With r²SCAN+rVV10, we obtain for tetragonal PbHfF$_8$ (space group P4/mmm) a magnetic moment of 0.00 μB/formula unit. With DFT (r2SCAN), we obtain for triclinic SrCuZnF$_7$ (space group P-1) a net magnetisation of 0.00 μB per formula unit.